When Ga2AlAsSe3 (Cm) is calculated with r²SCAN, from the elastic constants, the longitudinal sound velocity v$_l$ (polycrystalline average) is 4.19 km/s, the v$_t$ (polycrystal) is 2.46 km/s and the Debye temperature θ$_D$ calculated from elastic constants is 275 K.